Calculated properties

| Compound | Symmetry | Method | Cell volume V [Å³] | Number of atoms in the cell | Volume per atom [Å³] |
|---|---|---|---|---|---|
| BiMg2VO6 | Cmcm | r²SCAN | 530.4 | 40 | 13.26 |